Computed values

crystal	symmetry	case	theory	remark	result
magnesium tungsten oxide (Mg₃WO₆)	R3̄	electrons as charge carriers	r2SCAN + spin-orbit coupling	The electrons are so heavy that they may hop rather than move in bands, which the calculation assumes	peak relaxation-time-normalized power factor at 300 K 13 ×10¹⁰ W/(m K² s); peak relaxation-time-normalized power factor at 600 K 15 ×10¹⁰ W/(m K² s); peak relaxation-time-normalized power factor at 900 K 13 ×10¹⁰ W/(m K² s)
Zn3InBi3	C222	-	r2SCAN+rVV10	-	formation energy 0.1 eV per atom
rubidium lead antimonide (RbPbSb)	P6₃mc	-	r2SCAN+rVV10 shifted to the HSE06 gap	-	static refractive index n(0) 3.44; clamped-ion dielectric permittivity ε(∞) 11.8; n(589 nm) 3.84; optical anisotropy Δn in the long-wavelength limit 0.576; refractive-index anisotropy at 589 nm 1.513; direct-transition absorption onset at α = 1 × 10⁴ cm⁻¹ 0.82 eV
CuAlF6	R-3	at 300 K	r2SCAN meta-GGA	-	lattice component of thermal conductivity (κl) 16 W/mK; phonon thermal conductivity of the isotopically pure crystal 16 W/mK; lattice thermal conductivity including grain-boundary scattering (100 nm grains) 11 W/mK; phononic thermal diffusivity 5.3 mm²/s; CV/V 3.05 MJ/(m³ K); mode-heat-capacity-weighted average anharmonic linewidth as a percentage of frequency 1.2